Computed values

| compound | space group | theory | ratio of absorption cross-section to particle volume for a small sphere suspended in water at wavelengths of 400 to 700 nm [μm²/μm³] | ratio of absorption cross-section to particle volume for a small sphere suspended in water at wavelengths of 700 to 1350 nm [μm²/μm³] |
|---|---|---|---|---|
| tetragonal Sr<sub>2</sub>CaPd<sub>4</sub>Zn<sub>3</sub> | P-4m2, no. 115 | r2SCAN meta-GGA | 29 | 5.6 |
| tetragonal Mg<sub>4</sub>In<sub>2</sub>N | I4<sub>1</sub>/amd, no. 141 | r2SCAN meta-GGA | 9.6 | 4.4 |
| orthorhombic SrPd<sub>5</sub>Sb<sub>3</sub> | Cmcm, no. 63 | r2SCAN meta-GGA | 27 | 5.6 |
| hexagonal MgHfGa | P6<sub>3</sub>/mmc, no. 194 | r2SCAN meta-GGA | 12 | 4.6 |
| cubic MgPtAs | F-43m, no. 216 | r2SCAN meta-GGA | 23 | 11 |
| cubic La<sub>3</sub>FeSb | Pm-3m, no. 221 | r²SCAN+rVV10 | 12 | 7.6 |
| Sc4Rh3Ga | P4/mmm | r2SCAN meta-GGA | 20 | 5.6 |
| orthorhombic YFeC | Imma, no. 74 | r2SCAN meta-GGA | 17 | 5.8 |
| monoclinic La<sub>2</sub>IrSn<sub>2</sub> | C2/m, no. 12 | r2SCAN meta-GGA | 15 | 5.7 |
| tetragonal CaAgAuSi<sub>2</sub> | I-4m2, no. 119 | r2SCAN meta-GGA | 17 | 9.8 |
| cubic Ca<sub>6</sub>Pb<sub>2</sub>N | Fm-3m, no. 225 | r2SCAN meta-GGA | 14 | 2.6 |
| hexagonal U<sub>3</sub>ScSb<sub>5</sub> | P6<sub>3</sub>/mcm, no. 193 | r²SCAN+rVV10 | 13 | 4.4 |
| monoclinic Mg<sub>8</sub>RhPd<sub>2</sub> | C2/m, no. 12 | r2SCAN meta-GGA | 22 | 3.1 |
| tetragonal Pd<sub>3</sub>Ge | I4/mcm, no. 140 | r2SCAN meta-GGA | 14 | 3.5 |
| tetragonal TiNbMnCo | P4mm, no. 99 | r2SCAN meta-GGA | 7.4 | 3.7 |
| monoclinic Y<sub>2</sub>Pd<sub>2</sub>Ag<sub>3</sub> | C2/m, no. 12 | r2SCAN meta-GGA | 21 | 6.4 |
| Ag4Zn5Al2 | P2/m | r2SCAN meta-GGA | 9.7 | 2.6 |
| rhombohedral Mg<sub>2</sub>NiZn<sub>3</sub> | R-3m, no. 166 | r2SCAN meta-GGA | 12 | 4.2 |
| cubic LaMgAg<sub>4</sub> | F-43m, no. 216 | r2SCAN meta-GGA | 25 | 4.5 |
| tetragonal CoNi<sub>2</sub>InB | P4/mmm, no. 123 | r2SCAN meta-GGA | 21 | 6.3 |
| tetragonal La<sub>5</sub>In<sub>4</sub>Ge | P4/mmm, no. 123 | r2SCAN meta-GGA | 17 | 4.4 |
| Ca3Pd20Si6 | Fm-3m | r2SCAN meta-GGA | 21 | 4.9 |
| Mg2RhPd | Fm-3m | r2SCAN meta-GGA | 21 | 5.4 |
| rhombohedral CeLu<sub>3</sub>Ru<sub>3</sub> | R3m, no. 160 | r2SCAN meta-GGA | 12 | 4.2 |
| hexagonal ordered Hf<sub>0.25</sub>Zr<sub>0.75</sub> | P6<sub>3</sub>/mmc, no. 194 | r2SCAN meta-GGA | 11 | 3.8 |
| tetragonal ScMgPd<sub>4</sub>Ga<sub>2</sub> | P4/mmm, no. 123 | r2SCAN meta-GGA | 21 | 8.9 |
| hexagonal Hf<sub>5</sub>ZnBi<sub>3</sub> | P6<sub>3</sub>/mcm, no. 193 | r2SCAN meta-GGA | 14 | 4.4 |
| orthorhombic CaWB<sub>4</sub> | Pbam, no. 55 | r2SCAN meta-GGA | 11 | 4.0 |
| Y2Pt6P | R-3m | r2SCAN meta-GGA | 15 | 4.3 |
| Au5AlSn2 | C2/m | r2SCAN meta-GGA | 13 | 2.3 |
| tetragonal Ni<sub>6</sub>GaAs | P4/mmm, no. 123 | r2SCAN meta-GGA | 17 | 2.3 |
| Ti5Tc4Cu | P4/mmm | r2SCAN meta-GGA | 8.4 | 5.3 |